Sc8As3PSe3 (R-3m, rhombohedral) by r2SCAN -> density of states at the Fermi level 0.48 per eV per atom
Ta2Te2Se (C2/m, monoclinic) by r2SCAN+rVV10 -> density of states at the Fermi level 0.41 per eV per atom
YNi2Ga3 (P6/mmm, hexagonal) by r2SCAN -> density of states at the Fermi level 0.43 per eV per atom
HfZrCoCu (Amm2) by r2SCAN -> density of states at the Fermi level 0.62 per eV per atom
RbK2SnSb3 (Cm) by r2SCAN+rVV10 -> density of states at the Fermi level 0.015 per eV per atom
HfZrCu6 (Pmm2, orthorhombic) by r2SCAN -> density of states at the Fermi level 0.54 per eV per atom
Ba2Ni2Si (R-3m, rhombohedral) by r2SCAN+rVV10 -> density of states at the Fermi level 0.57 per eV per atom
ZrTeS (C2/m, monoclinic) by r2SCAN+rVV10 -> density of states at the Fermi level 0.043 per eV per atom
SrNi6Ga12 (R-3m, rhombohedral) by r2SCAN -> density of states at the Fermi level 0.26 per eV per atom
RuIrB2 (P-6m2, hexagonal) by r2SCAN -> density of states at the Fermi level 0.30 per eV per atom
Sr3In4Ge2 (C2/m, monoclinic) by r2SCAN -> density of states at the Fermi level 0.19 per eV per atom
Cr2B (Fddd) by r2SCAN -> density of states at the Fermi level 0.45 per eV per atom
Ti3Si2 (P4/mbm, tetragonal) by r2SCAN -> density of states at the Fermi level 0.75 per eV per atom
NiGeAs4 (P2_1/c, monoclinic) by r2SCAN -> density of states at the Fermi level 0.25 per eV per atom
Sc3Ni2Ge4 (C2/m, monoclinic) by r2SCAN -> density of states at the Fermi level 0.37 per eV per atom
platinum (I4/mmm, tetragonal) by r2SCAN -> density of states at the Fermi level 0.98 per eV per atom
Sr2Pd3AgSn4 (P-4m2, tetragonal) by r2SCAN -> density of states at the Fermi level 0.44 per eV per atom
LaAuSn (P6_3/mmc, hexagonal) by r2SCAN -> density of states at the Fermi level 0.23 per eV per atom
ZrTaIr6 (P4/mmm, tetragonal) by r2SCAN -> density of states at the Fermi level 0.44 per eV per atom
PuFe2GeC (Cmcm, orthorhombic) by r2SCAN -> density of states at the Fermi level 0.94 per eV per atom
Ca2PdPt3As4 (P-4m2, tetragonal) by r2SCAN -> density of states at the Fermi level 0.50 per eV per atom
Fe2NiP (I-4) by r2SCAN -> density of states at the Fermi level 0.50 per eV per atom
Ca3Co2Ge7 (Cmmm, orthorhombic) by r2SCAN -> density of states at the Fermi level 0.49 per eV per atom
Fe3IrP8 (P2/m, monoclinic) by r2SCAN -> density of states at the Fermi level 0.14 per eV per atom